| formula | symmetry | theory | remark | result |
|---|---|---|---|---|
| C10H16N4Se3 | P2_1 | r²SCAN+rVV10 shifted to the HSE06 gap | - | refractive index at 589 nm (at 42° from a) 1.78; refractive index at 589 nm (along b) 1.96; refractive index at 589 nm (at 32° from c) 2.14 |
| Mg2GeSiN4 | I-4 | r²SCAN+D3(BJ) | - | volume 11.0 Å³ per atom |
| SnIrSe4 | C2/m | r²SCAN+rVV10 | - | interband ε2 (3 eV) 13; interband ε2 (5 eV) 9.0 |
| AlP–In0.125Ga0.875As0.25P0.75 heterointerface, pseudomorphic on Al0.875Ga0.125P(001) | - | HSE06 with spin–orbit coupling | - | electron barrier from the first layer into the second 0.543 eV; hole barrier from the first layer into the second -0.853 eV; calculated first layer's gap 2.245 eV; calculated second layer's gap 1.936 eV |
| CrCmPoO6 | P-31c | DFT-r2SCAN | - | distance to the next valence band of its spin 0.02 eV |
| SrCaPtAu | Amm2 | DFT-r2SCAN | - | resistivity times mean free path along worst axis 31.3 ×10⁻¹⁶ Ω m² |
| Zn2MnTa2O8 | C2/c | r²SCAN+U | without LO-TO splitting | highest zone-center phonon 849 cm⁻¹ |
| K3Sr(PO4)2 | C2/m | r²SCAN shifted to the HSE06 gap | - | refractive index at 589 nm (at 32° from a) 0.94; refractive index at 589 nm (along b) 1.58; refractive index at 589 nm (at 26° from c) 1.62 |